Computed values

Task: estimate the r2SCAN+rVV10 result for Rh3BaP3 (space group Fmmm).
Answer: ρ_calc 6.12 g/cm^3, decomposition energy (negative if stable) 36 meV per atom, E_coh per atom 5.31 eV per atom and N(EF) 0.43 per eV per atom

Task: estimate the r2SCAN meta-GGA result for CeGaSi2 (space group P-3m1).
Answer: ρ_calc 5.32 g/cm^3, decomposition energy (negative if stable) 86 meV per atom, E_coh per atom 4.52 eV per atom and N(EF) 0.74 per eV per atom

Q: What does r2SCAN+rVV10 give for ZrCs2I3Cl3 (space group R3m)?
A: The ρ_calc is 4.07 g/cm^3, the decomposition energy (negative if stable) is 28 meV per atom and the E_coh per atom is 3.67 eV per atom.

Q: What does r2SCAN meta-GGA give for CaSrNH (space group R3m)?
A: The ρ_calc is 3.32 g/cm^3, the decomposition energy (negative if stable) is 19 meV per atom and the E_coh per atom is 3.59 eV per atom.

As measured, WO3 (P21/c) has a density of 7.16 g/cm³ (crystalline, approximate) and a cohesive energy of 2439.8 kJ/mol (enthalpy of atomisation at 298.15 K).
Task: estimate the r2SCAN+rVV10 result for WO3 (space group Fd-3m).
Answer: ρ_calc 5.75 g/cm^3, decomposition energy (negative if stable) 71 meV per atom and E_coh per atom 6.50 eV per atom

Q: What does DFT-LDA give for ZnCs2SiO4 (space group I-4)?
A: The ρ_calc is 5.48 g/cm^3.

Q: What does r2SCAN+rVV10 give for HfMgK2Se4 (space group P2/m)?
A: The ρ_calc is 4.84 g/cm^3 and the E_coh per atom is 4.20 eV per atom.

Q: What does r2SCAN meta-GGA give for GaAlCdSe4 (space group I-4)?
A: The ρ_calc is 4.780 g/cm^3, the average nearest-neighbor distance ⟨dNN⟩ is 2.442 Å, the length of lattice vector a is 5.821 Å, the c lattice constant is 10.76 Å, the average distance between Ga and its 4 nearest neighbours is 2.421 Å and the average distance between Al and its 4 nearest neighbours is 2.402 Å.

Q: What does DFT (PBE) give for EuAuIn2 (space group Cmcm)?
A: The ρ_calc is 9.55 g/cm^3, the decomposition energy (negative if stable) is -7 meV per atom, the E_coh per atom is 2.96 eV per atom and the N(EF) is 0.61 per eV per atom.

Task: estimate the r2SCAN meta-GGA result for ZnLi2F4 (space group C2/m).
Answer: ρ_calc 3.24 g/cm^3, decomposition energy (negative if stable) 28 meV per atom and E_coh per atom 4.04 eV per atom

Q: What does DFT (PBE) give for PbLa4I5 (space group C2/m)?
A: The ρ_calc is 5.58 g/cm^3, the decomposition energy (negative if stable) is 13 meV per atom, the E_coh per atom is 3.87 eV per atom and the N(EF) is 0.63 per eV per atom.

Task: estimate the r2SCAN meta-GGA result for BaAgNpN3 (space group Cmcm).
Answer: ρ_calc 8.29 g/cm^3 and E_coh per atom 4.68 eV per atom

Q: What does r2SCAN+U give for MnBrCl (space group Pna21)?
A: The ρ_calc is 3.84 g/cm^3 and the decomposition energy (negative if stable) is 45 meV per atom.

Q: What does r2SCAN meta-GGA give for TiCs2I6 (space group Fm-3m)?
A: The ρ_calc is 4.53 g/cm^3, the decomposition energy (negative if stable) is -44 meV per atom and the E_coh per atom is 2.83 eV per atom.

Task: estimate the DFT (PBE) result for HoLuB2O6 (space group P-1).
Answer: ρ_calc 6.80 g/cm^3 and decomposition energy (negative if stable) 28 meV per atom

Task: estimate the r2SCAN meta-GGA result for Ni2UH6 (space group P6/mmm).
Answer: ρ_calc 8.58 g/cm^3, decomposition energy (negative if stable) -79 meV per atom, E_coh per atom 3.50 eV per atom and N(EF) 0.33 per eV per atom